First-principles data

Q: What does DFT (r²SCAN) give for La2MgNbO6 in P2_1/c (start: r²SCAN)?
A: The band gap of the r2SCAN run from which G0W0 starts is 0.63 eV.